Formula, Space group, Case, Theory, Frequency below which heat is carried in 100 nm grains (50%) [cm-1], Frequency below which heat is carried in 100 nm grains (90%) [cm-1]
ZnNi3O7, No. 148, T/K = 600, r²SCAN+U, 85, 275
Y3RuO7, C2221, at 300 K, DFT-r2SCAN, 112, 361
Cu2GaAlSe4, No. 82, T/K = 600, DFT-r2SCAN, 42, 87
GdSF, No. 129, T/K = 600, DFT-r2SCAN, 77, 233
CaMgNiF6, No. 163, T/K = 600, r²SCAN+U, 86, 241
ZnBeTe2, No. 115, T/K = 300, r²SCAN+rVV10, 70, 113
half-Heusler TiPtSn, F-43m, at 300 K, DFT-r2SCAN, 73, 168
SrScAsH2, No. 63, T/K = 600, DFT-r2SCAN, 94, 197
thiogallate-type CdAl2S4, -, T/K = 600, DFT-r2SCAN, 49, 148
MgZrPt2Bi2, No. 122, T/K = 300, DFT-r2SCAN, 46, 86
perovskite-type CuTa2O6, No. 47, T/K = 600, DFT-r2SCAN, 78, 167
Ba2PtHfO6, No. 225, T/K = 300, DFT-r2SCAN, 108, 251
Ag3NbTe2Se2, Cmm2, at 300 K, r²SCAN+rVV10, 25, 51
Mg6CoMnO8, No. 123, T/K = 600, r²SCAN+U, 142, 361
InGa2F9, No. 150, T/K = 300, DFT-r2SCAN, 64, 267
SrLaON, No. 51, T/K = 600, DFT-r2SCAN, 65, 168
LuCuO3, Pnma, at 300 K, DFT-r2SCAN, 82, 343
alpha-SrUO4, -, T/K = 600, DFT-r2SCAN, 93, 448
YAgSeS, No. 35, T/K = 300, DFT-r2SCAN, 49, 164
Mg4Sb2O9, No. 165, T/K = 600, DFT-r2SCAN, 89, 248
SrLa2Te4, I-42d, at 600 K, r²SCAN+rVV10, 43, 109
SrLaAsSe, No. 160, T/K = 300, r²SCAN+rVV10, 77, 119
Ca3EuBr8, No. 166, T/K = 300, r²SCAN+rVV10, 55, 95
InCr2VO6, No. 146, T/K = 300, r²SCAN+U, 95, 268
orthorhombic ErMnO3, -, T/K = 600, r²SCAN+U, 78, 460
CdI2-type TiCl2, -, T/K = 300, r²SCAN+U+rVV10, 75, 128
KTlO, No. 12, T/K = 300, r²SCAN+rVV10, 39, 123
B8O, Cm, at 600 K, DFT-r2SCAN, 224, 461
LiAlTe2, I-42d, at 300 K, r²SCAN+rVV10, 50, 88
SrSnS3, No. 63, T/K = 300, DFT-r2SCAN, 68, 162
Li8SnO6, No. 148, T/K = 300, DFT-r2SCAN, 93, 294
AgBS2, No. 122, T/K = 600, DFT-r2SCAN, 77, 358